First-principles data

When trigonal WAlScO6 (space group No. 163) is calculated with r2SCAN, the unit-cell volume is 193.0 Å³ and the number of formula units Z is 2.